Calculated properties

Calculations on MnFe2Al (#139) with DFT (LDA) (remark: doubtful) yield a unit-cell volume of 84.66 Å³ and a number of formula units Z of 2.

With DFT (r2SCAN), we obtain for LiPd2Sn (#225) a unit-cell volume (16 atoms) of 250.9 Å³ and a volume per atom of 15.68 Å³.

With DFT (r2SCAN), we obtain for CuInSnSe4 (#82) a unit-cell volume (14 atoms) of 373.9 Å³.

With r²SCAN+rVV10, we obtain for Ba2LaAlSe5 (#36) a unit-cell volume of 1093 Å³ and a number of formula units Z of 4.

Calculations on AlCu (R-3m) with CHGNet 0.3.0 (machine-learned potential) yield a unit-cell volume (hexagonal axes) of 83.23 Å³ and a number of atoms in the cell of 6.

With hybrid DFT (HSE06), we obtain for YAlO2S (#99) a unit-cell volume (5 atoms) of 72.50 Å³.

With DFT (r2SCAN), we obtain for Ag2HgSnS2Se2 (#1) a unit-cell volume of 210.4 Å³ and a number of atoms in the cell of 8.

With DFT-PBE, we obtain for Sr2GaTaO6 (strontium gallium tantalate) (#87) a unit-cell volume (Z = 2) of 253.2 Å³.

With SevenNet-l3i5 (machine-learned potential), we obtain for Mo3CrN4 (#164) a unit-cell volume of 79.42 Å³ and a number of formula units Z of 1.

With DFT (r2SCAN), we obtain for TlInS2 (thallium indium disulfide) (#166) a unit-cell volume (hexagonal axes) of 291.0 Å³, a number of atoms in the cell of 12 and a volume per atom of 24.25 Å³.

With r²SCAN+rVV10, we obtain for ThPt2 (I4/mmm) a unit-cell volume of 249.6 Å³, a number of formula units Z of 4 and a volume per atom of 20.80 Å³.

Calculations on Rb3LiPb2F9 (#164) with DFT (r2SCAN) yield a unit-cell volume (15 atoms) of 267.0 Å³.

With r²SCAN+rVV10, we obtain for LiAg3VO4 (#12) a unit-cell volume (36 atoms) of 495.7 Å³.

With PBEsol0, we obtain for Cu2O3 (copper(III) oxide) (#43) a unit-cell volume of 382.2 Å³, a number of atoms in the cell of 40 and a volume per atom of 9.555 Å³.

Calculations on Sm2Rh6BC (#225) with HISS yield a unit-cell volume of 578.4 Å³, a number of atoms in the cell of 40 and a volume per atom of 14.46 Å³.

With SevenNet-0+D3(BJ) (machine-learned potential), we obtain for Hf2Zr3S7Se3 (#8) a unit-cell volume of 669.7 Å³, a number of formula units Z of 2 and a volume per atom of 22.32 Å³.

Calculations on Ti5GaGe3 (#193) with DFT (r2SCAN) yield a unit-cell volume (18 atoms) of 281.0 Å³.

Calculations on Pt2O3 (platinum(III) oxide) (#10) with DFT (r2SCAN) yield a unit-cell volume (Z = 2) of 115.6 Å³ and a volume per atom of 11.56 Å³.

Calculations on PbSnBr4 (#12) with rev-vdW-DF2 yield a unit-cell volume (12 atoms) of 418.8 Å³.

Calculations on CoTiO3 (cobalt titanate) (#148) with B3LYP yield a unit-cell volume (hexagonal axes, 30 atoms) of 316.2 Å³ and a volume per atom of 10.54 Å³.

With rVV10, we obtain for ZrPt2S3Se3 (P3m1) a unit-cell volume of 195.0 Å³ and a number of formula units Z of 1.

Calculations on Mg2FeIr4Ge3 (P-4m2) with DFT-PBEsol yield a unit-cell volume (Z = 1) of 165.4 Å³ and a volume per atom of 16.54 Å³.

With PET-MAD-S 1.6 (machine-learned potential), we obtain for CsRbHfBr6 (#82) a unit-cell volume (Z = 2) of 633.4 Å³.

Calculations on Ti3Sb (Pm-3n) with r²SCAN+D3(BJ) yield a unit-cell volume (8 atoms) of 137.6 Å³.

Calculations on SmCdB5O10 (P21/c) with DFT (r2SCAN) yield a unit-cell volume (Z = 4) of 647.4 Å³.

With DFT (LDA), we obtain for CaAl2HfO6 (#123) a unit-cell volume (Z = 1) of 93.64 Å³.

Calculations on La2AuAl6Ge4 (#166) with DFT (r2SCAN) yield a unit-cell volume (hexagonal axes) of 836.3 Å³ and a number of formula units Z of 3.

With DFT (LDA), we obtain for HfSeS (C2/m) a unit-cell volume of 264.2 Å³ and a number of atoms in the cell of 12.

Calculations on Sc2Pd9Ag (P4/mmm) with DFT (r2SCAN) yield a unit-cell volume of 187.7 Å³ and a number of formula units Z of 1.

With DFT-PBEsol, we obtain for ZrNbSn (#139) a unit-cell volume of 247.5 Å³, a number of formula units Z of 4 and a volume per atom of 20.62 Å³.

With DFT-PBEsol, we obtain for Y4Sc2InGaN8 (#8) a unit-cell volume of 409.8 Å³, a number of atoms in the cell of 32 and a volume per atom of 12.81 Å³.

Calculations on HfGeO4 (hafnium germanate) (#65) with DFT (r2SCAN) yield a unit-cell volume (12 atoms) of 130.7 Å³ and a volume per atom of 10.89 Å³.